According to r2SCAN+rVV10, the MnZn2Te3 (010) surface (Cc) (top layer Zn2Te2, then ZnMnTe2, from the bulk band edges) has a surface electron affinity of 3.64 eV.
According to r2SCAN, V2IrSrO8 (P-3m1) (remark: has imaginary modes; may be too low, without LO-TO splitting) has a highest phonon frequency of 965 cm-1.
According to r2SCAN, In2AlP3 (I-4m2) has a mean longitudinal polar phonon of 45 meV.
According to HSE06, CdO (P63/m) has a theoretical band gap of 1.48 eV. In experiments on CdO (Fm-3m), the optical gap is 2.3 eV (undoped).
According to r2SCAN+rVV10 with HSE06 band edges, a substitutional Ba impurity at the K site in ZrKCsS3 (C2/c) (in the growth environment that most promotes this defect) (remark: further charges may be stable) has a formation energy with Fermi level at valence band top (charge +1) of -1.61 eV and a formation energy with Fermi level at valence band top (charge 0) of 0.69 eV.
At the r2SCAN+SOC level, holes in AlBa2LiS4 (P2_1/m) shows a Seebeck coefficient at 600 K (doping 1e+18 per cm³) of 658 μV/K, a Seebeck coefficient at 600 K (doping 1e+19 per cm³) of 460 μV/K, a Seebeck coefficient at 600 K (doping 1e+20 per cm³) of 266 μV/K and a Seebeck coefficient at 600 K (doping 1e+21 per cm³) of 94 μV/K.
According to r2SCAN+rVV10, Ba4Co2Se4I5 (I4/m) has a mean Bader charge (Ba) of 1.50 e, a mean Bader charge (Co) of 0.62 e, a mean Bader charge (Se) of -0.87 e and a mean Bader charge (I) of -0.75 e.
At the LDA level, InIr2Y2 (Immm) ((100) plane strained biaxially by -3%) shows a density of states within about 0.2 eV of the Fermi level of 0.666 states/eV per atom, an energy relative to the unstrained cell of 21.94 meV/atom and a mean in-plane stress, positive in tension of -5.947 GPa.
At the PBEsol level, In3Al2ScSe6 (Cm) shows a bulk modulus of 50 GPa.
At the HSE06 level, WO3 (tungsten trioxide) (Pnma) shows a theoretical band gap of 3.00 eV. When WO3 (P21/c) is measured, the band gap is 2.7 eV (n-type).
According to r2SCAN with HSE06 band edges, NiSi2 on Si(110), with segregated La (remark: this method failed its lab check) has an electron barrier of 0.37 eV and a hole barrier of 0.75 eV.
At the r2SCAN+SOC level, CrCu3S4 (I-42m) shows an orbital moments (spins along c, Cr) of -0.017 μB and an orbital moments (spins along a, Cr) of -0.017 μB.
According to r2SCAN+rVV10, Zr4InTe8 (R-3m) has a wavelength (dip in reflectance) of 480 nm and a reflectance (dip in reflectance) of 26 %.
According to PBEsol on HSE06 bands+SOC, AlN (P42/mnm) has an electron mobility at 300 K (mean over directions) of 1083 cm²/(V s), an electron mobility at 300 K (in the basal plane) of 1068 cm²/(V s), an electron mobility at 300 K (along c) of 1113 cm²/(V s), an electron mobility at 300 K (along the stress) of 1068 cm²/(V s), an electron mobility at 300 K (across the stress, on average) of 1090 cm²/(V s) and a hole mobility at 300 K (mean over directions) of 69.76 cm²/(V s). As measured, AlN (P63mc) has an electron mobility of 426 cm²/(V s) and a hole mobility of 14 cm²/(V s) (298 K).
At the r2SCAN level, BiInLa6 (P4/mmm) shows a states at the Fermi level per eV per atom of its element (La 5d) of 1.25, a states at the Fermi level per eV per atom of its element (La 4f) of 0.14, a states at the Fermi level per eV per atom of its element (In 5s) of 0.017, a states at the Fermi level per eV per atom of its element (In 5p) of 0.39, a states at the Fermi level per eV per atom of its element (Bi 6s) of 0.015 and a states at the Fermi level per eV per atom of its element (Bi 6p) of 0.19.
At the r2SCAN level, LaAuN (I4/mmm) shows an electron mass (in the ab plane) of 0.36 m_e and an electron mass (along c) of 35 m_e.
At the r2SCAN level, FeMn22C6 (Fm-3m) shows a magnetisation of 0.069 T and a spin polarisation at Fermi level of -6 %.
At the r2SCAN level, the (112) surface of Ca2Ga7Ge (P-4m2) shows a work function of 3.99 eV.
According to HSE06+SOC, electron transport in SrAl2P4O14 (P-1) has a Seebeck coefficient at 900 K (doping 1e+18 per cm³) of -578 μV/K, a Seebeck coefficient at 900 K (doping 1e+19 per cm³) of -381 μV/K, a Seebeck coefficient at 900 K (doping 1e+20 per cm³) of -194 μV/K and a Seebeck coefficient at 900 K (doping 1e+21 per cm³) of -58 μV/K.
According to r2SCAN+rVV10, C14H24F4N4Ti (P-1) has a bulk modulus of 15 GPa.
According to r2SCAN, PtCuSbS3 (P2_12_12_1) has a field gradient Vzz (Cu) of 1.84 ×10²¹ V/m², a field gradient's asymmetry (Cu) of 0.37, a quadrupole coupling size (Cu) of 9.80 MHz, a highest NQR line (Cu) of 5.01 MHz, a field gradient Vzz (Sb) of -21.3 ×10²¹ V/m² and a field gradient's asymmetry (Sb) of 0.51.
According to r2SCAN shifted to the HSE06 gap, Cs2Np3O8(SeO3)2 (P-1) has a refractive index at long wavelengths of 1.79, an electronic permittivity of 3.22, a refractive index at 589 nm of 1.83, a birefringence at long wavelengths of 0.090, a birefringence at 589 nm of 0.095 and a Abbe number of 28.
At the revTPSS level, C15 Co2Nb shows a formation energy of -0.17 eV per atom. In the lab, it shows a formation enthalpy of -13.7 kcal/mol (298 K).
According to r2SCAN+U, AlCo2O4 (Imma) (300 K) has a median free path (heat carriers) of 130 nm, a median speed (heat carriers) of 4.3 km/s and a median lifetime (heat carriers) of 28 ps.